Calculated properties

formula  symmetry  system  method  remark  result
Cu2CdGeSeS3  Cm  Fe on Cu's site  r²SCAN with HSE06 band edges  further charges may be stable  zero-phonon line for hole capture in charge state 0 1.10 eV; Franck–Condon relaxation energy on hole trapping by the 0 charge state 0.10 eV; peak emission energy Eem for hole capture at charge 0 (if radiative) 1.00 eV; full width at half maximum of the emission band at room temperature for hole capture at charge 0 0.17 eV
wurtz-stannite Ag2CdGeS4  -  V_{S}, 4b site (0.23, 0.83, 0.88)  r²SCAN with HSE06 band edges  further charges may be stable  ZPL of the conduction-band-to-defect transition (initial charge state +2) 1.03 eV; relaxation energy for electron capture in charge state +2 0.82 eV; mean phonon energy of the q → q − 1 electron-capture transition with q = +2 24 meV; lower limit of the Huang-Rhys parameter for electron capture at q = +2 33.8; configuration-coordinate crossing-point barrier for electron capture by the +2 charge state 0.01 eV
Ba3 O9 W2  No. 167  N_{O}, 36f lattice site located at -0.0, 0.16, 0.09  r²SCAN with HSE06 band edges  further charges may be stable  ZPL of the conduction-band-to-defect transition (initial charge state 0) 3.43 eV; relaxation energy for electron capture in charge state 0 1.17 eV; mean phonon energy of the q → q − 1 electron-capture transition with q = 0 60 meV; lower limit of the Huang-Rhys parameter for electron capture at q = 0 19.4; configuration-coordinate crossing-point barrier for electron capture by the 0 charge state 1.08 eV; Eem (radiative e⁻ capture, initial charge 0) 2.25 eV
CdZnSe2  I-42d  Cd vacancy  r²SCAN+rVV10 with HSE06 band edges  further charges may be stable  ZPL of the conduction-band-to-defect transition (initial charge state -1) 0.98 eV; relaxation energy for electron capture in charge state -1 0.41 eV; mean phonon energy of the q → q − 1 electron-capture transition with q = -1 16 meV; lower limit of the Huang-Rhys parameter for electron capture at q = -1 26.3; configuration-coordinate crossing-point barrier for electron capture by the -1 charge state 0.20 eV; Eem (radiative e⁻ capture, initial charge -1) 0.57 eV
wolframite-type ScNbO4  -  V_{Nb}  r²SCAN with HSE06 band edges  further charges may be stable  zero-phonon line for hole capture in charge state -2 2.59 eV; avg. phonon energy (h⁺ capture at q = -2) 21 meV
titanite-type CaGe2O5  No. 15  N_{O}, 8f lattice site located at 0.19, 0.44, 0.93  r²SCAN with HSE06 band edges  -  ZPL of the conduction-band-to-defect transition (initial charge state 0) 2.51 eV; relaxation energy for electron capture in charge state 0 1.39 eV; mean phonon energy of the q → q − 1 electron-capture transition with q = 0 57 meV; lower limit of the Huang-Rhys parameter for electron capture at q = 0 24.4; configuration-coordinate crossing-point barrier for electron capture by the 0 charge state 0.23 eV; Eem (radiative e⁻ capture, initial charge 0) 1.12 eV
Mo1 O3  No. 33  N_{O}, Wyckoff position 4a (0.25, 0.27, 0.04)  r²SCAN with HSE06 band edges  -  ZPL of the conduction-band-to-defect transition (initial charge state 0) 1.61 eV; relaxation energy for electron capture in charge state 0 0.99 eV; mean phonon energy of the q → q − 1 electron-capture transition with q = 0 71 meV; lower limit of the Huang-Rhys parameter for electron capture at q = 0 14.0; configuration-coordinate crossing-point barrier for electron capture by the 0 charge state 0.09 eV
Sc4SeS5  C2/m  Sc vacancy, site 4i at 0.49 0 0.73  r²SCAN with HSE06 band edges  further charges may be stable  zero-phonon line for hole capture in charge state -2 0.62 eV; classical activation energy for non-radiative capture of a hole by the defect with charge -2 0.00 eV